Calculated properties

* N$_{2}$O$_{3}$Ti$_{3}$ (space group Cm), point defect N$_\text{O}$, site 2a at 0.11 0 0.18, in equilibrium with the phases into which the crystal would decompose: r2SCAN with HSE06 band edges formation energy with Fermi level at valence band top (charge +3) -1.99 eV, formation energy with Fermi level at valence band top (charge +2) -0.70 eV, formation energy with Fermi level at valence band top (charge -1) 2.08 eV
* O$_{5}$TaV (space group P2$_{1}$/c), point defect O$_\text{i}$, in the growth that favours it most: r2SCAN with HSE06 band edges formation energy with Fermi level at valence band top (charge +2) 0.34 eV, formation energy with Fermi level at valence band top (charge +1) 0.95 eV, formation energy with Fermi level at valence band top (charge 0) 2.51 eV, formation energy with Fermi level at valence band top (charge -1) 5.26 eV, formation energy with Fermi level at valence band top (charge -2) 6.67 eV
* Ba$_{3}$O$_{7}$Sn$_{2}$ (space group I4/mmm), point defect V$_\text{O}$, site 2b at 0 0 0.5, in the growth that favours it most: r2SCAN with HSE06 band edges (remark: further charges may be stable) formation energy with Fermi level at valence band top (charge +2) -3.96 eV, formation energy with Fermi level at valence band top (charge +1) -1.36 eV, formation energy with Fermi level at valence band top (charge 0) 1.34 eV
* Hg$_{2}$S$_{3}$Zn (space group Cmc2$_{1}$), point defect F$_\text{S}$, site 4a at 0 0.36 0.85, in the growth that favours it most: r2SCAN with HSE06 band edges formation energy with Fermi level at valence band top (charge +1) -0.23 eV, formation energy with Fermi level at valence band top (charge 0) 1.02 eV, formation energy with Fermi level at valence band top (charge -1) 2.39 eV
* Li$_{8}$Nb$_{7}$O$_{24}$Ta (space group R3), point defect V$_\text{Li}$, site 3a at 0 0 0, in the growth that favours it most: r2SCAN with HSE06 band edges formation energy with Fermi level at valence band top (charge +2) 0.35 eV, formation energy with Fermi level at valence band top (charge -1) 3.21 eV
* pseudowollastonite-type barium germanate (space group C2/c), point defect Co$_\text{Ge}$, site 8f at 0.12 0.46 0.25, in the growth that favours it most: r2SCAN with HSE06 band edges formation energy with Fermi level at valence band top (charge +2) -0.65 eV, formation energy with Fermi level at valence band top (charge -1) 3.51 eV, formation energy with Fermi level at valence band top (charge -2) 8.43 eV
* LaMg3Bi3 (space group R-3), Bi vacancy, in the growth that favours it most: r2SCAN+rVV10 with HSE06 band edges formation energy with Fermi level at valence band top (charge +3) 2.24 eV, formation energy with Fermi level at valence band top (charge +2) 1.76 eV, formation energy with Fermi level at valence band top (charge +1) 1.47 eV, formation energy with Fermi level at valence band top (charge 0) 2.19 eV, formation energy with Fermi level at valence band top (charge -1) 3.25 eV
* HfSe$_{3}$Tl$_{2}$ (space group P2$_{1}$/m), point defect Br$_\text{Se}$, site 2e at 0.13 0.25 0.69, in the growth that favours it most: r2SCAN+rVV10 with HSE06 band edges formation energy with Fermi level at valence band top (charge +1) -0.26 eV, formation energy with Fermi level at valence band top (charge 0) 0.75 eV
* N$_{3}$Sr$_{2}$Ta (space group C2/c), point defect Ta$_\text{i}$, in the growth that favours it most: r2SCAN with HSE06 band edges formation energy with Fermi level at valence band top (charge -1) 6.51 eV
* scheelite-type BaWO4 (space group I41/a), O vacancy, in the growth that favours it most: r2SCAN with HSE06 band edges (remark: further charges may be stable) formation energy with Fermi level at valence band top (charge +2) -5.03 eV, formation energy with Fermi level at valence band top (charge +1) -1.53 eV, formation energy with Fermi level at valence band top (charge 0) 1.88 eV, formation energy with Fermi level at valence band top (charge -1) 7.67 eV
* GeNb2Te4 (space group P21/c), F on Te's site, site 4e at 0.44 0.24 0.12, in the growth that favours it most: r2SCAN+rVV10 with HSE06 band edges formation energy with Fermi level at valence band top (charge +1) 1.93 eV, formation energy with Fermi level at valence band top (charge 0) 1.78 eV, formation energy with Fermi level at valence band top (charge -1) 1.91 eV
* xenotime yttrium phosphate (space group I4$_{1}$/amd), point defect Ca$_\text{Y}$, in the growth that favours it most: r2SCAN with HSE06 band edges (remark: further charges may be stable) formation energy with Fermi level at valence band top (charge 0) 1.71 eV, formation energy with Fermi level at valence band top (charge -1) 2.91 eV
* antimony selenide (space group C2/m), point defect Al$_\text{Sb}$, site 4i at 0.3 0 0.86, in the growth that favours it most: r2SCAN+rVV10 with HSE06 band edges (remark: further charges may be stable) formation energy with Fermi level at valence band top (charge 0) -0.01 eV
* stibnite antimony trisulfide (space group Pnma), point defect O$_\text{S}$, site 4c at 0.2 0.25 0.31, in the growth that favours it most: r2SCAN+rVV10 with HSE06 band edges formation energy with Fermi level at valence band top (charge +2) 0.68 eV, formation energy with Fermi level at valence band top (charge -1) 2.63 eV, formation energy with Fermi level at valence band top (charge -2) 3.80 eV
* Al$_{2}$O$_{7}$Si$_{2}$ (space group C2/c), point defect P$_\text{Si}$, in the growth that favours it most: r2SCAN with HSE06 band edges formation energy with Fermi level at valence band top (charge +1) -3.09 eV, formation energy with Fermi level at valence band top (charge -1) 8.49 eV
* S$_{3}$SeZn$_{4}$ (space group R3m), point defect S$_\text{i}$, in the growth that favours it most: r2SCAN with HSE06 band edges formation energy with Fermi level at valence band top (charge +2) 2.53 eV, formation energy with Fermi level at valence band top (charge +1) 2.30 eV, formation energy with Fermi level at valence band top (charge 0) 2.49 eV, formation energy with Fermi level at valence band top (charge -2) 7.91 eV